[HSE06] wurtzite ZnO (P63mc), Ga on Zn's site next to Sn on Zn's site: metastable (3+/2+) triple donor level above the valence band = 2.06 eV, metastable (3+/2+) triple donor level below the conduction band = 0.47 eV, metastable (2+/1+) double donor level above the valence band = 1.97 eV, metastable (2+/1+) double donor level below the conduction band = 0.56 eV
[HSE06] 4H-silicon carbide, B–F complex (B(C)–F(i)): metastable (0/1−) acceptor level above the valence band = 2.98 eV, metastable (0/1−) acceptor level below the conduction band = 0.16 eV, metastable (1−/2−) double acceptor level above the valence band = 1.40 eV, metastable (1−/2−) double acceptor level below the conduction band = 1.74 eV
[r2SCAN] polar orthorhombic hafnium oxide (Pca2_1, orthorhombic), vacancy–H complex (v(O)–H(i)) (remark: the atom fills the vacancy): metastable (2+/1+) double donor level above the valence band = 0.25 eV, metastable (1+/0) donor level above the valence band = 4.42 eV, metastable (0/1−) acceptor level above the valence band = 4.08 eV
[r2SCAN] bixbyite In2O3 (Ia-3), C on O's site next to Zr on In's site (remark: the host may rearrange around C_O–Zr_In(+5); C_O–Zr_In(+5) may not be converged): metastable (6+/5+) transition level above the valence band = -0.11 eV, metastable (5+/4+) transition level above the valence band = 1.12 eV
[HSE06] InGaZnO4 (P2/m), Sn on In's site next to a vacancy of Zn, an ordered alloy (remark: the host may rearrange around Sn_In–v_Zn(+1); Sn_In–v_Zn can rearrange into a lower defect): metastable (1+/0) donor level above the valence band = 0.87 eV, metastable (1+/0) donor level below the conduction band = 2.11 eV
[HSE06] theta-alumina (C2/m, monoclinic), Si incorporated on the Al sublattice (Si(Al)): metastable (1+/0) donor level above the valence band = 6.24 eV, metastable (1+/0) donor level below the conduction band = 0.33 eV, metastable (0/1−) acceptor level above the valence band = 6.13 eV, metastable (0/1−) acceptor level below the conduction band = 0.44 eV
[r2SCAN] zinc-blende gallium arsenide (F-43m, cubic), S–Se complex (S(As)–Se(As)) (remark: the host may rearrange around S_As–Se_As(0)): metastable (1+/0) donor level above the valence band = 0.52 eV
[HSE06] beta-silicon nitride (P6_3/m, hexagonal), Hf–P complex (Hf(Si)–P(Si)): metastable (2−/3−) triple acceptor level above the valence band = 4.40 eV, metastable (2−/3−) triple acceptor level below the conduction band = 1.38 eV, metastable (3−/4−) transition level above the valence band = 5.47 eV, metastable (3−/4−) transition level below the conduction band = 0.30 eV